First-principles data

[r²SCAN] K2TlGaO4 (I-4): unit-cell volume (Z = 2) = 269.8 Å³, volume per atom = 16.86 Å³
[r²SCAN] monoclinic Cd1 Hg1 Mg1 Te3 (Cm): cell volume (Z = 2) = 417.8 Å³
[r²SCAN] monoclinic Cr1 Fe1 Mn2 Zr2 (C2/m) (remark: doubtful): unit cell volume (12 atoms) = 191.0 Å³
[r2SCAN+D4] monoclinic S1 Si1 Te1 (P21/c): unit cell volume = 354.7 Å³, number of formula units Z = 4
[EAM (force field)] cubic Cu3 Pt1 (Pm-3m): unit cell volume = 47.20 Å³, number of atoms in the cell = 4
[GGA-PBE] Y2GeSnO7 (Cm): volume of the conventional unit cell (22 atoms) = 337.5 Å³, volume per atom = 15.34 Å³
[GGA-PBE] cubic Ca2 Ge1 Hf1 O6 (Fm-3m): conventional cell volume (Z = 4) = 492.0 Å³, volume per atom = 12.30 Å³
[LDA] CdSnBe2Te4 (C2): unit-cell volume (16 atoms) = 424.1 Å³, volume per atom = 26.50 Å³